Simulation summary

r2SCAN run on CeCuPb (P6₃/mmc, no. 194) finished: total magnetization = 0.00 μB per formula unit
HISS run on CrCoPt2 (P4/mmm) (remark: doubtful: the cell isn't fully relaxed) finished: total magnetic moment = 6.39 μB/formula unit
r2SCAN run on PrZn2 (Imma) (remark: 4f moments left out) finished: net magnetic moment = 0.00 μB/formula unit
r2SCAN run on F₆Fr₂KZn (Fm3̄m, no. 225) finished: total spin moment per formula unit = 1.0 μB
HSE06+D3 run on LiS₂Sb (R3̄, no. 148) finished: M_tot per f.u. = 0.00 μ_B
HSE06 run on NiO₆TeTi (P4₂nm, no. 102) finished: net magnetic moment = 0.00 μB/formula unit
r2SCAN run on ClF₃Ge₂ (P2₁3, no. 198) finished: total magnetic moment = 0.00 μB/formula unit
r2SCAN+rVV10 run on In2Cr3O8 (C2/m) (remark: the magnetic order is undecided) finished: total magnetic moment = 0.00 μB per formula unit
r2SCAN run on AgSH (Aem2) finished: total spin moment = 0.00 μB/formula unit
r2SCAN+rVV10 run on I₃SrTl (Pnma, no. 62) finished: magnetic moment per formula unit = 0.00 μB
PBE0 run on orthorhombic MnO₃Tb (remark: in its own antiferromagnetic order; 4f moments left out) finished: total magnetic moment = 0.00 μB per formula unit
r2SCAN run on Ba₂PRu (P4/nmm, no. 129) finished: total spin moment = 0.54 μB/formula unit
HSE06+D3 run on BaHI (P4/nmm, no. 129) finished: total magnetization = 0.00 μB per formula unit
HSE06 run on Al₂O₁₂Se₃ (R3̄, no. 148) finished: magnetic moment = 0.00 μB per formula unit
r2SCAN+U run on Ba₂CrO₆Ru (P6₃mc, no. 186) finished: magnetic moment = 0.00 μB/formula unit
LDA run on Br₃Mo (R3̄c, no. 167) (remark: not the ground state; doubtful: a missing or small moment may come from starting with too little spin, or none) finished: net moment per formula unit = 0.00 μB
r2SCAN+U run on FeMn₂O₆Ta (R3, no. 146) finished: magnetic moment per formula unit = 0.00 μB
mBEEF run on Sr3HfFeRuO9 (P3m1) (remark: another spin order may be lower) finished: magnetic moment per formula unit = 4.00 μB
r2SCAN run on B₈ScTa₂Ti (Pmmm, no. 47) finished: total spin moment per formula unit = 0.00 μB
r2SCAN run on Co₃Ru (P6₃/mmc, no. 194) finished: total magnetization = 6.5 μB per formula unit
r2SCAN+U run on Lu2NiO3(O2) (C2/m) finished: net magnetic moment = 0.00 μB/formula unit
r2SCAN+rVV10 run on Na₂O₄SiZn (Pc, no. 7) finished: net magnetic moment = 0.00 μB/formula unit
WC run on CoNb₄W₅ (P4/mmm, no. 123) (remark: another spin order may be lower) finished: magnetic moment per formula unit = 1.52 μB
r2SCAN run on Co₃FeGa₄ (P4/mmm, no. 123) finished: M_tot per f.u. = 0.05 μ_B
LDA run on Cl₂F₄Pb₃ (I4/mmm, no. 139) finished: net moment per formula unit = 0.00 μB
r2SCAN run on Ge₂Ti₂W (Immm, no. 71) finished: total magnetic moment = 0.00 μB/formula unit
PBE run on eta-carbide CMn₃Mo₃ finished: magnetic moment = 1.20 μB per formula unit
HSE06 run on AlPuRh (P6̄2m, no. 189) (remark: not the ground state; doubtful: it relaxed to a cell whose proportions differ from the given one's by over 8%) finished: net moment per formula unit = 5.34 μB
r2SCAN run on Sc2CoSn (P4/mmm) (remark: doubtful: it relaxed to a cell whose proportions differ from the given one's by over 8%; another spin order may be lower) finished: total magnetization = 1.25 μB per formula unit
r2SCAN run on As₂Mn₂Sr (P3̄m1, no. 164) finished: net magnetic moment = 0.00 μB per formula unit
PBEsol+SOC run on B2 AlFe (remark: other calculations of this phase find no net moment) finished: magnetic moment = 0.70 μB per formula unit
r2SCAN run on B₄Co₂W (Immm, no. 71) finished: total spin moment per formula unit = 0.00 μB